Computed values

At the r2SCAN level, PdCuAgO₂ [P2] shows a unit cell volume of 255.6 Å³ and a number of formula units Z of 4.

At the HSE06 level, AlCo₂Lu₂ [Immm] shows a volume of the conventional unit cell (Z = 2) of 172.9 Å³.

According to r2SCAN, Sc2Ge2Te7 [C2/m] has a unit-cell volume (Z = 2) of 770.8 Å³.

According to r2SCAN, MgSr₂N₂ [Ibam] has a unit-cell volume (Z = 4) of 341.0 Å³ and a volume per atom of 17.05 Å³.

At the r2SCAN level, CaF2-type CoSi₂ shows a volume of the unit cell (12 atoms) of 150.1 Å³.

At the MACE-MPA-0 (machine-learned potential) level, Ti2AlSi2 [Immm] shows a conventional cell volume (10 atoms) of 148.0 Å³.

At the r2SCAN level, Ga₂Co₃Fe₁₂Th₂ [R3̄m] shows a unit cell volume (hexagonal axes) of 808.3 Å³ and a number of formula units Z of 3.

According to r²SCAN+rVV10, PtVSe₃Te [C2/m] has a unit cell volume of 538.5 Å³ and a number of formula units Z of 4.

At the r2SCAN level, IrBaK₃O₅ [P1] shows a cell volume of 174.2 Å³ and a number of atoms in the cell of 10.

At the GFN1-xTB (tight binding) level, zinc-blende AlP shows a unit cell volume of 172.0 Å³ and a number of atoms in the cell of 8.

According to PET-OMat-S (machine-learned potential), NbAg₂LiSe₄ [P4̄2m] has a unit cell volume of 243.9 Å³ and a number of atoms in the cell of 8.

According to optB88-vdW, WO3 [Cmcm] has a unit-cell volume of 255.2 Å³ and a number of formula units Z of 4.